crystal; method; unit cell volume (8 atoms) [Å³]; volume per atom [Å³]
rock-salt HfN; DFT-PBE; 94.46; 11.81